DFT results

compound, symmetry, system, theory, remark, result
Mg5PdIn2, I4/mmm, "(001) biaxial strain, ε = -1%", GGA-PBEsol, -, strain energy 1.171 meV atom⁻¹; mean biaxial stress (tension positive) -0.919 GPa
In2AlGaS4, Cm, "(010) biaxial strain, ε = +0.5%", GGA-PBEsol, -, strain energy 0.288 meV atom⁻¹; mean biaxial stress (tension positive) 0.395 GPa
LuTaO4, P2/c, +0.8% [010] uniaxial strain, GGA-PBEsol, -, strain energy 0.264 meV atom⁻¹; axial stress under uniaxial loading (tensile positive) 0.876 GPa
Ga3AlPSb3, R3m, +1% biaxial strain in the (0001) plane, PET-OMAD-S (machine-learned potential), -, strain energy 1.872 meV atom⁻¹; mean biaxial stress (tension positive) 1.104 GPa
B20 CoSi, P213, +2.4% uniaxial strain along [110], GGA-PBEsol, -, strain energy 5.865 meV atom⁻¹; axial stress under uniaxial loading (tensile positive) 7.296 GPa
L12 PdCu3, Pm-3m, +1% uniaxial strain along [001], PET-OMAD-S (machine-learned potential), -, strain energy 0.330 meV atom⁻¹; axial stress under uniaxial loading (tensile positive) 0.881 GPa
CuGaTeS, Cc, +2% biaxial (001) strain at constant perpendicular cell length, r²SCAN, doubtful: two programs disagree under PBEsol, strain energy 7.594 meV atom⁻¹
InGa3P2Sb2, R3m, strained +4.5% in shear between [11-20] and [1-100], GGA-PBEsol, -, strain energy 5.451 meV atom⁻¹; shearing stress 1.465 GPa
Hf3ZrO8, P-4m2, -2.25% biaxial (100) strain at constant perpendicular cell length, LDA, -, strain energy 17.90 meV atom⁻¹; mean biaxial stress (tension positive) -12.60 GPa
β-MgMoO4, C2/m, "(001) biaxial strain, ε = -0.75%", GGA-PBEsol, -, strain energy 0.997 meV atom⁻¹; mean biaxial stress (tension positive) -1.301 GPa
R-phase NiTi, P-3, "uniaxially strained by +1% along [0001], zero transverse strain", MACE-MPA-0 (machine-learned potential), -, strain energy 0.768 meV atom⁻¹; axial stress under uniaxial loading (tensile positive) 1.776 GPa
Ti3VCrN5, R3m, "(0001) biaxial strain, ε = +2%", PET-OMat-S (machine-learned potential), -, strain energy 10.71 meV atom⁻¹; mean biaxial stress (tension positive) 9.208 GPa
two-layer pseudowollastonite (CaSiO3), C2/c, +2.4% uniaxial strain along [001], rigid-ion Morse (force field), -, strain energy 1.614 meV atom⁻¹; axial stress under uniaxial loading (tensile positive) 1.701 GPa
TlGaSeTe, P-6m2, "(0001) biaxial strain, ε = -3%", rev-vdW-DF2, -, strain energy 4.092 meV atom⁻¹; mean biaxial stress (tension positive) -0.284 GPa
BaCu2O2, I41/amd, "(110) biaxial strain, ε = +1.5%", LDA, -, strain energy 2.740 meV atom⁻¹; mean biaxial stress (tension positive) 1.866 GPa
Ag8Li, P-3m1, "uniaxially strained by -2.25% along [0001], zero transverse strain", CHGNet 0.3.0 (machine-learned potential), -, strain energy 2.790 meV atom⁻¹; axial stress under uniaxial loading (tensile positive) -2.521 GPa
GePTe3, R-3, "(0001) biaxial strain, ε = -1.5%", rVV10, -, strain energy 2.919 meV atom⁻¹; mean biaxial stress (tension positive) -1.014 GPa
Sr4ZnIn, P4/mmm, +2.4% [001] uniaxial strain, SevenNet-0 (machine-learned potential), -, strain energy 1.372 meV atom⁻¹; axial stress under uniaxial loading (tensile positive) 0.474 GPa
InGa3P2As2, R3m, strained +3.38% in shear between [0001] and [1-100], MACE-MPA-0 (machine-learned potential), -, strain energy 2.413 meV atom⁻¹; shearing stress 0.967 GPa
Cd3ZnO4, Pm, +3.6% shear strain between [001] and [010], GGA-PBEsol, -, strain energy 1.112 meV atom⁻¹; shearing stress 0.671 GPa
CaMg5Se6, C2/m, "(100) biaxial strain, ε = -0.8%", PET-MAD-S 1.6 (machine-learned potential), -, strain energy 1.182 meV atom⁻¹; mean biaxial stress (tension positive) -1.094 GPa
Pb7SnSe8, Fm-3m, "(001) biaxial strain, ε = +0.5%", GFN1-xTB (tight binding), -, strain energy 1.101 meV atom⁻¹; mean biaxial stress (tension positive) 1.390 GPa
HgTe, F-43m, +1.5% biaxial strain in the (110) plane, vdW-DF3-opt2, -, strain energy 2.790 meV atom⁻¹; mean biaxial stress (tension positive) 0.857 GPa
BN, P-6m2, -1.5% [1-100] uniaxial strain, GFN1-xTB (tight binding), -, strain energy 5.095 meV atom⁻¹; axial stress under uniaxial loading (tensile positive) -11.80 GPa
ScZrN2, P4/mmm, "uniaxially strained by -1.5% along [110], zero transverse strain", PET-OMAD-S (machine-learned potential), -, strain energy 4.093 meV atom⁻¹; axial stress under uniaxial loading (tensile positive) -7.869 GPa
In2Ga3Al2P7, R3m, +0.75% [1-100] uniaxial strain, MACE-MPA-0 (machine-learned potential), -, strain energy 0.406 meV atom⁻¹; axial stress under uniaxial loading (tensile positive) 0.773 GPa
In2Ga3P5, Cm, "uniaxially strained by +2.4% along [010], zero transverse strain", SevenNet-0+D3(BJ) (machine-learned potential), -, strain energy 4.334 meV atom⁻¹; axial stress under uniaxial loading (tensile positive) 2.591 GPa
GaAlPAs, Pmm2, "(001) biaxial strain, ε = -1%", MS2, -, strain energy 1.827 meV atom⁻¹; mean biaxial stress (tension positive) -1.364 GPa
Li7TaO6, R3, -2.25% biaxial (11-20) strain at constant perpendicular cell length, SevenNet-0 (machine-learned potential), -, strain energy 6.739 meV atom⁻¹; mean biaxial stress (tension positive) -5.287 GPa
B3 BeS, -, +2% [001] uniaxial strain, r²SCAN, -, strain energy 2.262 meV atom⁻¹; axial stress under uniaxial loading (tensile positive) 2.605 GPa
InAl3Sb4, I-42m, +2% biaxial strain in the (100) plane, GGA-PBEsol, -, strain energy 5.410 meV atom⁻¹; mean biaxial stress (tension positive) 1.396 GPa
Zn6S5Te, Cm, +1% [010] uniaxial strain, r²SCAN, -, strain energy 0.591 meV atom⁻¹; axial stress under uniaxial loading (tensile positive) 0.899 GPa